DFT results

Formula	Space group	Functional	Result
Be2PoTe(110) slab	I-42d	r2SCAN+rVV10	surface formation energy 0.53 J/m²
Ba2PdSn2	C2/m	DFT (r2SCAN)	volume 33.0 Å3/atom
Ca2CuZn4Si3	P-4m2	DFT (r2SCAN)	absolute value of the nuclear quadrupole coupling constant of copper 9.33 MHz; highest Cu NQR frequency 4.67 MHz
CeIr2Ge2	P4/nmm	DFT (r2SCAN)	saturation magnetisation μ_0M_s 0.10 T; Fermi-level spin polarization 35 %